First-principles data

MgRuIrO6 (space group P-31c) (temp. 300 K) was studied in r2SCAN, where its median mean free path (MFP) of heat-conducting phonons equals 110 nm, its κ-weighted median phonon speed equals 3.8 km/s and its median heat-carrier lifetime equals 25 ps.